## Ta6TiVCo4 (space group Amm2)
r²SCAN results
mean distance from V to its 15 nearest neighbours: 2.929 Å